Calculated properties

compound  space group  method  remark  total magnetic moment [μB per formula unit]
Sr(NO3)2  Pa-3  DFT (r2SCAN)  -  0.00
BaCu2As4  I4/mmm  r2SCAN+rVV10  -  0.00
KCdPdF6  Imma, No. 74  DFT (r2SCAN)  -  0.00
Sc5Ga3  P63/mcm, No. 193  optB88-vdW  -  0.00
Li3Pd2  R-3m, No. 166  DFT (r2SCAN)  -  0.00
K2AgCd3As3  P4/nmm, No. 129  DFT (r2SCAN)  -  0.00
NaFeN  P4/nmm, No. 129  DFT (r2SCAN)  -  0.00
FeRhS4  P21/c  DFT (r2SCAN)  -  0.86
Cs2B6H6  Fm-3m, No. 225  DFT (r2SCAN)  -  0.00
HfZrMnCo  P4mm  DFT (r2SCAN)  -  0.00
CoGe  Pm-3m  AM05  -  0.64
BiHF6  P-1, No. 2  r2SCAN+rVV10  -  0.00
SrNiPF  P4/nmm, No. 129  DFT (r2SCAN)  -  0.00
Pb2Cu2Cl7  C2/m  r2SCAN+U+rVV10  -  0.00
MnNiGe4  P4/mmm, No. 123  DFT (r2SCAN)  another spin order may be lower  3.35
Chevrel LiMo6S8  -  DFT (r2SCAN)  -  0.00
RbMgTiF6  Imma, No. 74  r2SCAN+U  -  1.00
La3CuSiS7  P63  hybrid DFT (HSE06)  -  0.00
Hf4N3  R3m, No. 160  DFT (r2SCAN)  -  0.68
Fe4Ni  R-3m  DFT (PBEsol)  doubtful  2.21
Cs3Ag7  Cmmm, No. 65  DFT (r2SCAN)  -  0.00
Ra2MoO5  P1  hybrid DFT (HSE06)  -  0.00
Mo2Cr3B4  P21/c  DFT (r2SCAN)  -  0.00
RhCo5  P-62m, No. 189  r2SCAN+rVV10  another spin order may be lower  9.85